rhombohedral AgCl2Na (R-3m) / PBE+D3 / volume of the conventional unit cell (hexagonal axes, 12 atoms): 265.0 Å³ / volume per atom: 22.08 Å³
monoclinic Pt4Rh2V (C2/m) / DFT-r2SCAN / unit-cell volume (14 atoms): 202.4 Å³
NbTiMo2 (Fm-3m) / DFT-PBEsol / unit-cell volume (16 atoms): 252.4 Å³
hexagonal CeCuGa (P-62m) / DFT-PBE / volume of the conventional unit cell: 176.8 Å³ / number of formula units Z: 3